Computed values

With r²SCAN, we obtain for RaZnCm2S5 [I4/mcm] a n(Zn 3d) per atom summed over filled states of 10, a DOS-weighted average of E − E$_{VBM}$ over occupied Zn 3d states of -6.64 eV, a Cm 6d orbital occupancy per atom of 1.9, a Cm 5f orbital occupancy per atom of 7.1, a center of gravity of occupied Cm 5f states relative to the valence band edge E$_v$ of -2.68 eV and a n(S 3p) per atom summed over filled states of 4.9. Calculations on Re$_2$NiSr$_4$O$_{12}$ [R$\bar{3}$m] with r2SCAN+U yield an enthalpy of formation of -2.55 eV atom⁻¹. With HSE06, we obtain for ScTi3Sb2P2 [P3m1] an enthalpy of formation of -1.09 eV atom⁻¹. With PET-OMat-S (machine-learned potential), we obtain for Ag$_4$Au [I4/m] a lowest ω$_{opt}$(Γ) (< 0 if imaginary) of 79.93 cm-1. With r2SCAN with HSE06 band edges, we obtain for Li on Zn's site in ZnInGaO4 [R3m] an acceptor ionization energy (0/−) of 0.81 eV and a (0/−) thermodynamic transition level below the conduction band edge of 2.20 eV. Calculations on NiVTe [P-3m1] with r2SCAN+rVV10 yield an avg. Bader vol. (Ni) of 13.4 Å³, an avg. Bader vol. (V) of 10.7 Å³ and an avg. Bader vol. (Te) of 31.6 Å³. Calculations on mobile holes (h⁺) in tetragonal tantalum oxyphosphate with r2SCAN with spin–orbit coupling yield a Seebeck coefficient S at T = 900 K and doping concentration 1e+18 cm⁻³ of 853 μV K⁻¹, a Seebeck coefficient S at T = 900 K and doping concentration 1e+19 cm⁻³ of 654 μV K⁻¹, a Seebeck coefficient S at T = 900 K and doping concentration 1e+20 cm⁻³ of 456 μV K⁻¹ and a Seebeck coefficient S at T = 900 K and doping concentration 1e+21 cm⁻³ of 259 μV K⁻¹. Calculations on SnSr$_2$Se$_3$ [C2/c] with r2SCAN+rVV10 yield an elastic stiffness constant C$_{46}$ of -1.4 GPa. Calculations on Au$_5$Mn [P4/mmm] with r²SCAN yield a magnetic moment per atom of 0.71 μ_B/atom. With r2SCAN+rVV10, we obtain for Ca3SiBr2 [C2/m] a shear modulus μ of 18 GPa and a Young modulus of 45 GPa. With r²SCAN, we obtain for Sn$_2$Rh$_3$Mg$_2$ [R$\bar{3}$m] a total DOS at the Fermi energy calculated with SOC of 0.58 per eV per atom. With r2SCAN+rVV10, we obtain for KLiPaTe3 [Cmcm] an electron m* (∥ a) of 2.6 mₑ, a b-axis electron effective mass of 12 mₑ and an electron effective mass along c of 23 mₑ.